formula, symmetry, functional, result
AgCu2O2(SO4)2, C2/m, r²SCAN, 4d-projected local density of states at the Fermi level per eV per silver atom 0.021; 3d-projected local density of states at the Fermi level per eV per copper atom 0.058; 3p-projected local density of states at the Fermi level per eV per sulfur atom 0.00; 2p-projected local density of states at the Fermi level per eV per oxygen atom 0.080
Ir3Se8 (iridium selenide), R-3, r²SCAN, 5d-projected local density of states at the Fermi level per eV per iridium atom 0.48; 4p-projected local density of states at the Fermi level per eV per selenium atom 0.29
SrIrAuGa2, P4/nmm, r²SCAN, 4d-projected local density of states at the Fermi level per eV per strontium atom 0.38; 5d-projected local density of states at the Fermi level per eV per iridium atom 0.53; 5d-projected local density of states at the Fermi level per eV per gold atom 0.11; 4s-projected local density of states at the Fermi level per eV per gallium atom 0.084; 4p-projected local density of states at the Fermi level per eV per gallium atom 0.47
ordered MnCoIrGa0.5Al0.5, P-4m2, r²SCAN, 3d-projected local density of states at the Fermi level per eV per manganese atom 0.30; 3d-projected local density of states at the Fermi level per eV per cobalt atom 0.30; 5d-projected local density of states at the Fermi level per eV per iridium atom 0.28; 4s-projected local density of states at the Fermi level per eV per gallium atom 0.021; 4p-projected local density of states at the Fermi level per eV per gallium atom 0.17; 3p-projected local density of states at the Fermi level per eV per aluminum atom 0.16